Computed values

Task: estimate the r2SCAN meta-GGA result for orthorhombic Ga<sub>4</sub>SnO<sub>7</sub> in #31.
Answer: calculated non-polar reference's band gap 2.88 eV

Q: What does r2SCAN meta-GGA give for orthorhombic Y<sub>7</sub>AsP<sub>5</sub> in #63?
A: The volume is 23.9 Å³/atom.

Task: estimate the r2SCAN+rVV10 result for triclinic C<sub>15</sub>H<sub>15</sub>NO<sub>4</sub>S in #2.
Answer: electrons per atom (filled shells, C 2p) 2.8, band centre from the valence band top (filled shells, C 2p) -4.72 eV, electrons per atom (filled shells, H 1s) 0.7, band centre from the valence band top (filled shells, H 1s) -5.47 eV, electrons per atom (filled shells, O 2p) 4.7 and band centre from the valence band top (filled shells, O 2p) -4.13 eV

Q: What does r2SCAN+rVV10 give for R-3c LaCuO3(01-12) on Pm-3m Po(100)?
A: The work of separation is 1.36 J/m², the shortest distance across is 2.09 Å and the contact potential is 1.36 eV.

Q: What does r2SCAN meta-GGA give for tetragonal Pd<sub>7</sub>Ge<sub>2</sub>Bi in #139?
A: The colour CIELAB (L*) is 81, the colour CIELAB (a*) is -1, the colour CIELAB (b*) is 6 and the colour CIELAB (C*) is 6.

Q: What does r2SCAN meta-GGA give for Ti2MoAl3 in Cmmm?
A: The unscreened plasma energy of free electrons is 4.51 eV, the least unscreened plasma energy over polarisations is 3.81 eV, the lowest plasmon is 16.89 eV, the sunlight absorbed by an opaque piece is 41 %, the daylight through a 10 nm film is 23 % and the width of hyperbolic range is 0.00 eV.

Q: What does r2SCAN meta-GGA give for rhombohedral AuTiS<sub>2</sub> in #166?
A: The reflectance (450 nm) is 26 %, the reflectance (550 nm) is 35 %, the reflectance (633 nm) is 32 % and the reflectance (650 nm) is 32 %.

Q: What does r2SCAN meta-GGA give for orthorhombic CaNH in #62?
A: The mean electron effective mass is 0.38 m_e.